Computed values

crystal	space group	functional	remark	result
MnFe3Pt12	P4/mmm	r2SCAN meta-GGA	-	ΔE_hull 3 meV per atom; cohesive energy 5.69 eV atom⁻¹; density of states at the Fermi energy 0.78 per eV per atom; unrenormalised electronic heat capacity coefficient 29.4 mJ/(mol K²); volumetric mass density 18.06 g cm⁻³; formation energy with SOC -0.330 eV atom⁻¹
ScNi2Ga3	P6/mmm	r2SCAN meta-GGA	-	ΔE_hull 67 meV per atom; cohesive energy 4.17 eV atom⁻¹; density of states at the Fermi energy 0.41 per eV per atom; unrenormalised electronic heat capacity coefficient 5.76 mJ/(mol K²); volumetric mass density 7.08 g cm⁻³
NiMn4N5	I4/m	r²SCAN, harmonic, at constant volume	-	harmonic heat capacity CV at 298 K (r2SCAN) 201 J/(mol K)
Mn8Co	I4/mmm	PBEsol+DMFT	not the ground state	Sommerfeld coefficient 63.801 mJ/(mol K²)
Ba2LaThO6	P2_1/c	r2SCAN meta-GGA	-	ΔE_hull 86 meV per atom; cohesive energy 6.35 eV atom⁻¹; density of states at the Fermi energy 0.44 per eV per atom; unrenormalised electronic heat capacity coefficient 10.3 mJ/(mol K²); volumetric mass density 6.67 g cm⁻³; formation energy with SOC -3.265 eV atom⁻¹
La3Cu6Ga5	Immm	r2SCAN meta-GGA	-	ΔE_hull 66 meV per atom; cohesive energy 3.94 eV atom⁻¹; density of states at the Fermi energy 0.61 per eV per atom; unrenormalised electronic heat capacity coefficient 20.3 mJ/(mol K²); volumetric mass density 7.50 g cm⁻³
Y3(SeO3)4F	P6_3	r2SCAN meta-GGA	-	vib. entropy (50 K) 42 J/(mol K); vib. entropy (100 K) 130 J/(mol K); vib. entropy (200 K) 304 J/(mol K); vib. entropy (298 K) 444 J/(mol K); vib. entropy (600 K) 744 J/(mol K); vib. entropy (1000 K) 986 J/(mol K)
Ac4Tc6O19	I23	r2SCAN meta-GGA	-	ΔE_hull 0.0 meV per atom; cohesive energy 6.13 eV atom⁻¹; density of states at the Fermi energy 0.17 per eV per atom; unrenormalised electronic heat capacity coefficient 11.3 mJ/(mol K²); volumetric mass density 7.74 g cm⁻³; formation energy with SOC -2.484 eV atom⁻¹